Simulation summary

tetragonal NbTe4 (100) on top of tetragonal InGaP2 (100) [zincblende (110)]
functional: r2SCAN+rVV10
d_min (film–substrate): 2.50 angstrom
interface dipole: 0.21 eV

Pa2BaO6 (P-3m1)
functional: r2SCAN shifted to the HSE06 gap
threshold energy for direct absorption of 1 per micrometer: 5.03 eV
computed E_onset − E_g: 0.13 eV
threshold energy for direct absorption of 10 per micrometer: 5.09 eV
direct absorption coefficient at 589 nm: 0.00 per μm
limiting efficiency of a 0.5-micrometre-thick solar cell based on the direct absorption spectrum: 0.0 %

Rh3LuC (Pm-3m), hole transport
functional: r2SCAN + SOC
remark: The undoped crystal's own electrons and holes change the coefficient by 10 μV/K or more up to 10²⁰ per cm³ at 300 K, up to 10²¹ at 600 K and up to 10²¹ at 900 K, and the second set's often at heavier doping and lower temperature too. Those values, of which some even have their sign reversed, hang on the overlap, and on giving electrons and holes the same relaxation time. r2SCAN can close a real gap. HSE06 gives these bands no gap
thermoelectric power at 600 K and a carrier density of 1e+18 cm⁻³: 1 μV/K
thermoelectric power at 600 K and a carrier density of 1e+19 cm⁻³: 2 μV/K
thermoelectric power at 600 K and a carrier density of 1e+20 cm⁻³: 9 μV/K
thermoelectric power at 600 K and a carrier density of 1e+21 cm⁻³: 70 μV/K

Cu2PtIr (R-3m)
functional: r2SCAN + SOC
μ_orb of Cu (spins ∥ c): 0.001 Bohr magnetons
orbital moment μ_L of Pt for spins parallel to the a axis: 0.009 Bohr magnetons
orbital moment μ_L of Cu for spins parallel to the a axis: -0.005 Bohr magnetons

lithium hexafluoroantimonate(V) (R-3), H_i, in the growth that favours it most
functional: r2SCAN with HSE06 band edges
ΔH_f (E_F = E_VBM + E_g/2): 0.18 eV

Cu2P7 (C2/m), O_P, site 8j at 0.12 0.34 0.17
functional: HSE06
acceptor ionization energy (0/−1): 0.72 eV
(0/−1) acceptor level below the conduction band: 0.56 eV

chalcopyrite SnBeAs2
functional: r2SCAN
NN Be–As separation: 2.28 angstrom
NN Sn–As separation: 2.62 angstrom

Mg3B4O (R-3m), (01-18) surface
functional: r2SCAN
WF: 2.99 eV

GaOF (Pmn21)
functional: r2SCAN
atomic volume: 10.5 A^3/atom

hexagonal samarium orthophosphate
functional: HSE06
remark: 4f levels left out
computed smallest direct band-gap energy E_g,dir: 7.12 eV

Sr2Ba2P2O (I4/mmm)
functional: r2SCAN+rVV10
Ba RMS displacement per axis at 298 K: 0.122 angstrom
Sr RMS displacement per axis at 298 K: 0.112 angstrom
P RMS displacement per axis at 298 K: 0.103 angstrom
O RMS displacement per axis at 298 K: 0.110 angstrom

Zn4Ca2GeSi3 (P-4m2)
functional: r2SCAN
avg. Bader vol. (Ca): 14.0 Å³
avg. Bader vol. (Zn): 16.1 Å³
avg. Bader vol. (Ge): 21.6 Å³
avg. Bader vol. (Si): 22.8 Å³